First-principles data

Formula	Symmetry	Theory	Result	lab value
Sn₂SeCl₂	#164	hybrid DFT (HSE06)	calculated band gap 1.50 eV	-
Pb(HCO₂)(OH)	#2	hybrid DFT (HSE06)	calculated minimum direct band gap 4.85 eV	-
chalcopyrite zinc silicon diarsenide	#122	DFT (r2SCAN)	density 4.71 g cm⁻³; energy above the convex hull of competing phases -106 meV atom⁻¹; cohesive energy 3.25 eV per atom	density = 4.7 g/cm³ (chalcopyrite)
B1 magnesium telluride	-	r2SCAN, averaged at 300 K	average hole effective mass 0.59 m_0	-